DFT results

At the DFT-r2SCAN level, Ca<sub>8</sub>Rh<sub>2</sub>Ga (Cm) shows a principal component of the electric field gradient at the rhodium site of -2.78 ×10²¹ V/m², a Rh quadrupolar asymmetry parameter η<sub>Q</sub> of 0.26, a principal component of the electric field gradient at the gallium site of 1.19 ×10²¹ V/m², a Ga quadrupolar asymmetry parameter η<sub>Q</sub> of 0.99, a size of the Ga NMR quadrupolar coupling C<sub>Q</sub> of 4.93 MHz and a frequency of the uppermost Ga NQR line of 2.84 MHz. According to r2SCAN+rVV10, TlBaYBr<sub>6</sub> (P-31c) has a principal component of the electric field gradient at the yttrium site of 0.37 ×10²¹ V/m², an Y quadrupolar asymmetry parameter η<sub>Q</sub> of 0.00, a principal component of the electric field gradient at the bromine site of 8.57 ×10²¹ V/m², a Br quadrupolar asymmetry parameter η<sub>Q</sub> of 0.96, a size of the Br NMR quadrupolar coupling C<sub>Q</sub> of 63.9 MHz and a frequency of the uppermost Br NQR line of 36.6 MHz. According to r2SCAN+rVV10, digallium pentatelluride (Ga<sub>2</sub>Te<sub>5</sub>) (I4/m) has a principal component of the electric field gradient at the gallium site of -0.93 ×10²¹ V/m², a Ga quadrupolar asymmetry parameter η<sub>Q</sub> of 0.00, a size of the Ga NMR quadrupolar coupling C<sub>Q</sub> of 3.85 MHz and a frequency of the uppermost Ga NQR line of 1.93 MHz. At the DFT-r2SCAN level, FePdAs (P2<sub>1</sub>/m) shows a principal component of the electric field gradient at the iron site of 2.34 ×10²¹ V/m², a Fe quadrupolar asymmetry parameter η<sub>Q</sub> of 0.39, a principal component of the electric field gradient at the arsenic site of -4.50 ×10²¹ V/m², an As quadrupolar asymmetry parameter η<sub>Q</sub> of 0.25, a size of the As NMR quadrupolar coupling C<sub>Q</sub> of 33.8 MHz and a frequency of the uppermost As NQR line of 17.1 MHz. According to r2SCAN+U, TbFe3(BO3)4 (R32) has a principal component of the electric field gradient at the iron site of -1.75 ×10²¹ V/m² and a Fe quadrupolar asymmetry parameter η<sub>Q</sub> of 0.23. At the r2SCAN+U level, NaCaMgFeSi<sub>4</sub>O<sub>12</sub> (C2) shows a principal component of the electric field gradient at the iron site of -2.69 ×10²¹ V/m² and a Fe quadrupolar asymmetry parameter η<sub>Q</sub> of 0.28. At the DFT-r2SCAN level, Hf<sub>6</sub>NiSn<sub>2</sub> (P-62m) shows a principal component of the electric field gradient at the nickel site of 7.29 ×10²¹ V/m², a Ni quadrupolar asymmetry parameter η<sub>Q</sub> of 0.00, a size of the Ni NMR quadrupolar coupling C<sub>Q</sub> of 28.6 MHz, a frequency of the uppermost Ni NQR line of 14.3 MHz, a principal component of the electric field gradient at the tin site of 13.4 ×10²¹ V/m² and a Sn quadrupolar asymmetry parameter η<sub>Q</sub> of 0.00. At the r2SCAN+rVV10 level, C<sub>28</sub>H<sub>18</sub>N<sub>4</sub>O<sub>8</sub>Zn<sub>2</sub> (P-1) shows a principal component of the electric field gradient at the zinc site of -4.04 ×10²¹ V/m², a Zn quadrupolar asymmetry parameter η<sub>Q</sub> of 0.47, a size of the Zn NMR quadrupolar coupling C<sub>Q</sub> of 11.9 MHz and a frequency of the uppermost Zn NQR line of 3.43 MHz. According to DFT-r2SCAN, Sc<sub>3</sub>Pt<sub>4</sub>Ga<sub>4</sub> (Immm) has a principal component of the electric field gradient at the gallium site of -5.22 ×10²¹ V/m², a Ga quadrupolar asymmetry parameter η<sub>Q</sub> of 0.00, a size of the Ga NMR quadrupolar coupling C<sub>Q</sub> of 21.6 MHz and a frequency of the uppermost Ga NQR line of 10.8 MHz. According to DFT-r2SCAN, Ti2Ni2In (P42/mnm) has a principal component of the electric field gradient at the nickel site of -2.92 ×10²¹ V/m², a Ni quadrupolar asymmetry parameter η<sub>Q</sub> of 0.39, a size of the Ni NMR quadrupolar coupling C<sub>Q</sub> of 11.5 MHz, a frequency of the uppermost Ni NQR line of 5.87 MHz, a principal component of the electric field gradient at the indium site of 12.1 ×10²¹ V/m² and an In quadrupolar asymmetry parameter η<sub>Q</sub> of 0.00. At the DFT-r2SCAN level, YRu<sub>2</sub>Al<sub>10</sub> (Cmcm) shows a principal component of the electric field gradient at the yttrium site of -1.38 ×10²¹ V/m², an Y quadrupolar asymmetry parameter η<sub>Q</sub> of 0.96, a principal component of the electric field gradient at the ruthenium site of 1.90 ×10²¹ V/m², a Ru quadrupolar asymmetry parameter η<sub>Q</sub> of 0.38, a size of the Ru NMR quadrupolar coupling C<sub>Q</sub> of 21.1 MHz and a frequency of the uppermost Ru NQR line of 6.18 MHz. According to DFT-r2SCAN, V<sub>2</sub>WMn<sub>3</sub> (P4/mmm) has a principal component of the electric field gradient at the vanadium site of -0.07 ×10²¹ V/m², a V quadrupolar asymmetry parameter η<sub>Q</sub> of 0.00, a size of the V NMR quadrupolar coupling C<sub>Q</sub> of 0.090 MHz, a frequency of the uppermost V NQR line of 0.019 MHz, a principal component of the electric field gradient at the tungsten site of 5.05 ×10²¹ V/m² and a W quadrupolar asymmetry parameter η<sub>Q</sub> of 0.00. At the DFT-r2SCAN level, La2PdAu3Ge4 (P-4m2) shows a principal component of the electric field gradient at the lanthanum site of 3.37 ×10²¹ V/m², a La quadrupolar asymmetry parameter η<sub>Q</sub> of 0.31, a size of the La NMR quadrupolar coupling C<sub>Q</sub> of 16.8 MHz, a frequency of the uppermost La NQR line of 3.56 MHz, a principal component of the electric field gradient at the palladium site of -1.97 ×10²¹ V/m² and a Pd quadrupolar asymmetry parameter η<sub>Q</sub> of 0.00. At the DFT-r2SCAN level, Y<sub>2</sub>CoS (Cmcm) shows a principal component of the electric field gradient at the cobalt site of 3.42 ×10²¹ V/m², a Co quadrupolar asymmetry parameter η<sub>Q</sub> of 0.36, a size of the Co NMR quadrupolar coupling C<sub>Q</sub> of 34.7 MHz, a frequency of the uppermost Co NQR line of 7.34 MHz, a principal component of the electric field gradient at the sulfur site of -0.86 ×10²¹ V/m² and a S quadrupolar asymmetry parameter η<sub>Q</sub> of 0.63. According to DFT-r2SCAN, Y2ScP3 (P-3m1) has a principal component of the electric field gradient at the yttrium site of 0.03 ×10²¹ V/m², a principal component of the electric field gradient at the scandium site of 0.04 ×10²¹ V/m², a Sc quadrupolar asymmetry parameter η<sub>Q</sub> of 0.00, a size of the Sc NMR quadrupolar coupling C<sub>Q</sub> of 0.220 MHz and a frequency of the uppermost Sc NQR line of 0.047 MHz. At the DFT-r2SCAN level, PtCu<sub>2</sub>Zn (P4/mmm) shows a principal component of the electric field gradient at the copper site of 4.15 ×10²¹ V/m², a Cu quadrupolar asymmetry parameter η<sub>Q</sub> of 0.51, a size of the Cu NMR quadrupolar coupling C<sub>Q</sub> of 22.1 MHz, a frequency of the uppermost Cu NQR line of 11.5 MHz, a principal component of the electric field gradient at the zinc site of 4.32 ×10²¹ V/m² and a Zn quadrupolar asymmetry parameter η<sub>Q</sub> of 0.00.